Task: estimate the r²SCAN-L result for Cu4SnBi (F-43m).
Answer: volume of the conventional unit cell (Z = 4) 398.0 Å³ and volume per atom 16.58 Å³

Task: estimate the rev-vdW-DF2 result for D022 TaAl$_{3}$.
Answer: volume of the conventional unit cell 127.2 Å³ and number of atoms in the cell 8

Q: What does DFT-PBEsol give for Cu$_{3}$PSb (Pmm2, #25)?
A: The volume of the conventional unit cell is 82.81 Å³, the number of formula units Z is 1 and the volume per atom is 16.56 Å³.

Task: estimate the r²SCAN+rVV10 result for VSe$_{3}$ (P2$_{1}$/m, #11).
Answer: volume of the conventional unit cell 169.4 Å³ and number of formula units Z 2

Q: What does DFT-r2SCAN give for Ra3Sr3Se2O4 (P-1)?
A: The volume of the conventional unit cell (12 atoms) is 329.8 Å³ and the volume per atom is 27.49 Å³.

Task: estimate the DFT-r2SCAN result for AlSc4InN6 (C2/m).
Answer: volume of the conventional unit cell (24 atoms) 268.0 Å³

Q: What does DFT-r2SCAN give for CaScZn$_{4}$ (Pmmm, #47)?
A: The volume of the conventional unit cell (6 atoms) is 112.8 Å³.

Q: What does DFT-PBEsol give for GaB$_{2}$P$_{3}$ (I-4m2, #119)?
A: The volume of the conventional unit cell is 171.8 Å³ and the number of formula units Z is 2.